First-principles data

At the hybrid DFT (HSE06) level, an orthorhombic BaNb2O6(001) slab (#20) (outermost layer 3 O, subsurface 2 Nb, from the bulk band edges) shows an E_vac − E_VBM of 7.76 eV. At the DFT (r2SCAN) level, Cs2UO4 (#139) shows a highest LO frequency of the IR-active modes of 757 1/cm. At the DFT (r2SCAN) level, Ti2V2N3 (C2/m) shows a net spin moment of 0.09 μB/atom. According to DFT (r2SCAN), sodium electro-sodalite (Na4Al3Si3O12) (at 600 K) has a cubic-to-harmonic force ratio in percent at classical thermal displacements of 21, a four-phonon share of heat-carrying phonon scattering in per cent of 21 and a wave-like tunneling share of κL in percent of 33.